Within GGA-PBEsol, F6 Ga1 Sn1 Tl1 (P3) (remark: doubtful) is found to have a unit cell volume (9 atoms) of 152.3 Å³.

Cd1 Hg1 Se2 (R3m) was studied in PET-OMAD-S (machine-learned potential), where its unit cell volume (hexagonal axes) equals 341.6 Å³ and its number of formula units Z equals 3.

Within r²SCAN, Fe1 Mo1 Si1 (F-43m) is found to have a unit cell volume of 166.6 Å³ and a number of formula units Z of 4.

TaCo4Al3 (P4/mmm) was studied in HISS, where its unit cell volume (8 atoms) equals 92.46 Å³ and its volume per atom equals 11.56 Å³.

Within MACE-MPA-0 (machine-learned potential), SrY2Ni4Ga2 (C2/m) is found to have a unit cell volume (Z = 2) of 341.4 Å³.

Within MACE-MPA-0 (machine-learned potential), Cu4 Hf3 Ta1 (P4/mmm) is found to have a unit cell volume (8 atoms) of 130.5 Å³ and a volume per atom of 16.32 Å³.

Cu1 Nb1 Ti1 (P2_1/m) was studied in r²SCAN, where its unit cell volume (6 atoms) equals 93.06 Å³ and its volume per atom equals 15.51 Å³.

Mo1 O5 P1 (C2/c) was studied in MACE-MPA-0 (machine-learned potential), where its unit cell volume equals 367.9 Å³ and its number of atoms in the cell equals 28.

Within EAM (force field), Ag1 Ni1 (P4/mmm) is found to have a unit cell volume (Z = 1) of 29.09 Å³.

Mg1 Pd2 (Pnma) was studied in EAM (force field) (remark: doubtful: it relaxed to a cell whose proportions differ from the given one's by over 8%), where its unit cell volume (12 atoms) equals 199.5 Å³.

K2Pb2Ge2O7 (P-3) was studied in r²SCAN, where its unit cell volume equals 229.9 Å³, its number of formula units Z equals 1 and its volume per atom equals 17.69 Å³.

Ag3 B1 Ca1 (P-6m2) was studied in MACE-MPA-0 (machine-learned potential), where its unit cell volume equals 93.89 Å³ and its number of formula units Z equals 1.

Te10 V7 (C2/m) was studied in r²SCAN+rVV10, where its unit cell volume (34 atoms) equals 821.1 Å³.

Within optB88-vdW, Ge1 Li1 Zn1 (P6_3/mmc) is found to have a unit cell volume of 100.6 Å³ and a number of atoms in the cell of 6.

cubic BaSi2 (P4_132) was studied in GGA-PBEsol, where its unit cell volume (12 atoms) equals 295.9 Å³.

Within AM05, orthorhombic CsPbBr3 is found to have a unit cell volume (Z = 4) of 812.0 Å³.

B5 In3 N8 (P3m1) was studied in PBE+D3(BJ), where its unit cell volume equals 182.6 Å³, its number of atoms in the cell equals 16 and its volume per atom equals 11.41 Å³.

Cd4 S2 Se1 Te1 (Cm) was studied in Stillinger-Weber (force field), where its unit cell volume equals 442.6 Å³, its number of formula units Z equals 2 and its volume per atom equals 27.66 Å³.

Within PW91, Mo1 O6 W1 (P2_1) is found to have a unit cell volume of 230.9 Å³, a number of atoms in the cell of 16 and a volume per atom of 14.43 Å³.

Ge1 Si9 (I-4) was studied in HSE, where its unit cell volume equals 1629 Å³ and its number of formula units Z equals 8.

Within r²SCAN+rVV10, Ge1 Hf1 Te1 (P4/nmm) is found to have a unit cell volume (Z = 2) of 126.9 Å³.

Within r²SCAN+rVV10, Li2TiS3 (Fddd) is found to have a unit cell volume (96 atoms) of 1548 Å³.

Ca1 Cl2 (P4_2/mnm) was studied in HSE, where its unit cell volume (6 atoms) equals 173.3 Å³.

anatase TiO2 (I41/amd) was studied in rigid-ion Morse (force field), where its unit cell volume equals 137.0 Å³, its number of atoms in the cell equals 12 and its volume per atom equals 11.41 Å³.

Within r²SCAN, Mg3Au2 (P4/mbm) is found to have a unit cell volume (Z = 2) of 190.6 Å³.

Within GGA-PBE, Si4 Ti3 Zr1 (Pm) is found to have a unit cell volume of 125.5 Å³ and a number of formula units Z of 1.

Within CAM-B3LYP+SOC, Ge5 S2 Se3 (I4/mmm) (remark: doubtful: this method may have relaxed the cell to another structure than the given one) is found to have a unit cell volume of 486.4 Å³ and a number of atoms in the cell of 20.

Ge3 Ni4 Sn1 (P2_1/m) was studied in r²SCAN, where its unit cell volume equals 226.6 Å³ and its number of atoms in the cell equals 16.

Within PBEsol+D4, NiAs-type MgSe is found to have a unit cell volume (4 atoms) of 79.61 Å³.

Within RPBE+D3, Cd1 Mg1 Te4 Zn2 (Pm) is found to have a unit cell volume of 254.0 Å³ and a number of formula units Z of 1.

Within HSE12s+SOC, Sn3S (R-3c) is found to have a unit cell volume (hexagonal axes) of 621.4 Å³ and a number of atoms in the cell of 24.

B1 Ga1 In2 P2 Sb2 (Pmm2) was studied in r²SCAN+SOC, where its unit cell volume equals 194.7 Å³, its number of atoms in the cell equals 8 and its volume per atom equals 24.34 Å³.